Calculated properties

We ran DFT-r2SCAN on CuZr2Se4 (Fd-3m) and found that its average atomic basin volume of copper from Bader analysis is 15.2 Å³, its average atomic basin volume of zirconium from Bader analysis is 14.0 Å³ and its average atomic basin volume of selenium from Bader analysis is 29.7 Å³.
When CaGe2O5 (P-1) is calculated with DFT-HSE06, the electronic part of the relative permittivity (ε_el) is 3.40, the refractive index is 1.84, the optical anisotropy Δn is 0.055, the normal-incidence reflectance below the band gap is 0.088 and the high-frequency polarizability α_∞ is 9.63 Å³ per formula unit.
We ran DFT-r2SCAN on CsPdAlF6 (Pnma) and found that its F 2p orbital occupancy per atom is 5.7 and its centre of gravity of the occupied F 2p states with respect to the top of the valence band is -4.17 eV.
When BaPtP2 (P2/m) is calculated with MS2, the electronic DOS in a window of about ±0.2 eV centered on the Fermi energy is 0.084 states/eV per atom.
We ran DFT-HSE06 on CoAlNO (Pmc21) (remark: not the ground state) and found that its largest local spin magnetic moment μ_spin is 2.654 Bohr magnetons.
When Bi6SbO12 (R-3) is calculated with DFT-r2SCAN, the average atomic basin volume of bismuth from Bader analysis is 18.2 Å³, the average atomic basin volume of antimony from Bader analysis is 9.2 Å³ and the average atomic basin volume of oxygen from Bader analysis is 14.3 Å³.
We ran DFT-r2SCAN on Na6CdO4 (P42/nmc) and found that its energy separation ΔE to the next valence band is 0.00 eV.
We ran r2SCAN+rVV10 on C22H28Ag2N4O10S2 (P-1) and found that its CBM effective mass is 1.90 m0.
When Li2PbSiTe4 (I-42m) is calculated with HSE06+D3, the net spin moment is 0.00 μ_B/atom.
We ran r2SCAN+U shifted to the HSE06 gap on BaBe2VF8 (R-3) and found that its n(0) is 1.48, its electronic part of the relative permittivity (ε_el) is 2.19, its refractive index at a wavelength of 589 nm is 1.49, its birefringence in the long-wavelength limit is 0.005, its birefringence at 589 nm is 0.005 and its V-number is 100.
When ordered Hf3Te0.5Se1.5 (Amm2) is calculated with rVV10, the atomic volume is 23.1 A^3/atom.
When Cl on O's site in orthorhombic Y2W3O12 (Pbcn) (site 8d at 0.16 0.14 0.21, in the growth that favours it most) is calculated with r2SCAN with HSE06 band edges, the formation energy (charge +1, Fermi level at VBM) is -1.96 eV, the formation energy (charge 0, Fermi level at VBM) is 2.21 eV and the formation energy (charge -1, Fermi level at VBM) is 7.46 eV.
When Y4MnOS6 (P6_3mc) is calculated with DFT-HSE06, the computed smallest direct band-gap energy E_g,dir is 3.26 eV.
When MnP2 (Pnnm) is calculated with DFT-r2SCAN, the zz component of the Mn electric-field-gradient tensor in its principal axis system is 8.75 ×10²¹ V/m², the EFG asymmetry parameter η at the Mn site is 0.78, the absolute value of the nuclear quadrupole coupling constant of manganese is 69.8 MHz, the maximum manganese nuclear quadrupole resonance (NQR) frequency is 19.2 MHz, the zz component of the P electric-field-gradient tensor in its principal axis system is -7.79 ×10²¹ V/m² and the EFG asymmetry parameter η at the P site is 0.41.
We ran DFT-r2SCAN on ZrCoBi (F-43m) and found that its vibrational free energy at 50 K is 30 meV atom⁻¹, its vibrational free energy at 100 K is 26 meV atom⁻¹, its vibrational free energy at 200 K is 7 meV atom⁻¹, its vibrational free energy at 298 K is -23 meV atom⁻¹, its vibrational free energy at 600 K is -157 meV atom⁻¹ and its vibrational free energy at 1000 K is -395 meV atom⁻¹.
We ran DFT-r2SCAN on Y3CrAl3Ge2 (P-62m) and found that its net spin moment is 0.00 μ_B/atom.
When BaNbRhAs2 (I-4m2) is calculated with DFT-r2SCAN, the formation energy from the elements is -0.93 eV atom⁻¹.
When the (0001) surface of ScInS2 (R-3m) (ending in half a plane of In over S, from the bulk band edges) is calculated with DFT-r2SCAN, the surface electron affinity χ is 3.54 eV.
When Ti2CrH2 (I4/mmm) is calculated with SevenNet-l3i5 (machine-learned potential), the atomic volume is 10.4 A^3/atom.
When ZnRuGa (Pmmm) (keeping the MgRuGa lattice) is calculated with DFT-PBEsol, the lowest optical phonon frequency at Γ (imaginary shown as negative) is 93.21 1/cm, the electron-phonon mass enhancement parameter λ is 0.268 and the mean free path of electrons at 300 K is 11.89 nm.
We ran BEEF-vdW on Li9RhPt6Al20 (C2/m) and found that its formation energy from the elements is -0.61 eV atom⁻¹.
We ran rVV10 on Pt3SSe2Te3 (P3m1) (+3% uniaxial strain along [1-100]) and found that its atomic volume is 23.8 A^3/atom.
We ran DFT-HSE06 on Sr3Gd(BO3)3 (R-3) (remark: the magnetic order is undecided) and found that its net spin moment is 0.00 μ_B/atom.
We ran DFT-r2SCAN on the Y3Au3Sb4(100) surface (I-43d) (terminated by half a plane of Y2Au2, with 2 Sb beneath) and found that its outward relaxation of surface Y atoms relative to the slab center is -0.50 Å and its outward relaxation of surface Au atoms relative to the slab center is -0.65 Å.
When RbScMnCl6 (P312) is calculated with MACE-MPA-0 (machine-learned potential), the atomic volume is 34.5 A^3/atom.
When the tetragonal MgF2(100)/tetragonal XeF2(110) heterointerface is calculated with r2SCAN+rVV10 with HSE06 band edges, the E_v(film) - E_v(substrate) is -2.02 eV and the E_c(film) - E_c(substrate) is 3.73 eV.
When C15H12CdN4O4 (P-1) is calculated with r2SCAN+rVV10, the stiffness coefficient c44 is 12.3 GPa, the stiffness coefficient c55 is 16.3 GPa, the stiffness coefficient c66 is 6.7 GPa, the stiffness coefficient c14 is 2.9 GPa, the stiffness coefficient c15 is 8.3 GPa and the stiffness coefficient c16 is 2.2 GPa.
We ran DFT-HSE06 on AgCu2SbS4 (I-42m) and found that its computed band gap is 0.74 eV.
When LaCuGa2Al (Imm2) is calculated with HISS+SOC, the computed band gap is 0.00 eV.
We ran DFT-r2SCAN on YCo2ZnGe2 (P-3m1) and found that its ρλ along the worst axis is 34.1 ×10⁻¹⁶ Ω m².
When NpAsTe (P4/nmm) (uniaxially strained by +3% along [001]) is calculated with DFT-HSE06, the net spin moment is 1.16 μ_B/atom.
We ran DFT-r2SCAN on MnPdGe (Pnma) and found that its largest spin magnetic moment in an atom-centered sphere is 3.95 Bohr magnetons and its energy change from the most favourable altermagnetic order to the most favourable competing order is -49 meV per magnetic atom.